Simulation summary

r2SCANh gives Zn3Sn2SiP6 [C2] a unit cell volume of 507.6 Å³ and a number of formula units Z of 2.
r2SCAN+SOC predicts that Cd2SeTe [I-42d] has a unit cell volume (16 atoms) of 510.2 Å³ and a volume per atom of 31.89 Å³.